Computed values

1. Hf$_{6}$Co$_{4}$Cu$_{5}$Au in Amm2, pressure: 16 GPa: PET-MAD-S 1.6 (machine-learned potential) atomic volume 14 A^3/atom
2. Sr$_{2}$CuO$_{2}$F$_{2}$ in I4/mmm, at T = 600 K: DFT-r2SCAN intragranular κ$_{lat}$ along the a axis (grain size 100 nm) 3.3 W/mK, grain-interior phonon thermal conductivity parallel to b at 100 nm grain size 3.3 W/mK, grain-interior phonon thermal conductivity parallel to c at 100 nm grain size 1.9 W/mK